Calculated properties

LiMgPdSn-type VFeCoAl by DFT-r2SCAN → volumetric mass density 6.80 g/cc, E_compound − E_competing phases 11 meV per atom, cohesion energy 4.75 eV atom⁻¹, density of states at the Fermi level 0.35 per eV per atom
KMgBi (No. 129) by r2SCAN+rVV10 → volumetric mass density 4.57 g/cc, E_compound − E_competing phases -156 meV per atom, cohesion energy 2.38 eV atom⁻¹